{"formula": "VMo2O6 (2 1 1) surface", "sg": "#136", "xc": "r2SCAN", "work function [eV]": 4.98}
{"formula": "BaPtZn", "sg": "P63/mmc", "case": "(11-20) surface, 8.8 Å film", "xc": "HSE06", "work function [eV]": 2.69}
{"formula": "SrIrP (1 1 0) surface", "sg": "#198", "case": "outermost layer half a layer of Sr, subsurface SrIrP", "xc": "r2SCAN", "work function [eV]": 2.36}
{"formula": "Co2O(PO4)", "sg": "#141", "case": "(1 0 3) face, outermost layer O, subsurface Co and O", "xc": "r2SCAN", "work function [eV]": 6.25}
{"formula": "δ-Ti3Hg (1 1 0) surface", "sg": "#221", "case": "outermost layer 2 Ti, subsurface TiHg", "xc": "r2SCAN", "work function [eV]": 3.48}
{"formula": "Sc2CoIr5B2", "sg": "P4/mbm", "case": "(110) surface", "xc": "r2SCAN", "work function [eV]": 4.28}
{"formula": "La2YO3 (1 3 1) surface", "sg": "#12", "xc": "r²SCAN+rVV10", "work function [eV]": 2.82}
{"formula": "Ni6Si2B (11-21) surface", "sg": "#189", "case": "outermost layer 2 Si, subsurface 2 Ni", "xc": "r2SCAN", "work function [eV]": 5.06}
{"formula": "Nb3Ni3Ga2 (1 3 1) surface", "sg": "#63", "case": "NSP calculation", "xc": "r2SCAN", "work function [eV]": 4.42}
{"formula": "Pt2ZnAl2 (10-10) surface", "sg": "#164", "case": "outermost layer Zn, subsurface PtAl", "xc": "r2SCAN", "work function [eV]": 4.03}
{"formula": "Sc2PdCu", "sg": "P4/mmm", "case": "(001) surface, ending in Sc over Cu", "xc": "r2SCAN", "work function [eV]": 3.55}
{"formula": "NiGe4 (1 0 1) surface", "sg": "#125", "case": "thickness t = 3.8 Å", "xc": "r2SCAN", "work function [eV]": 4.81}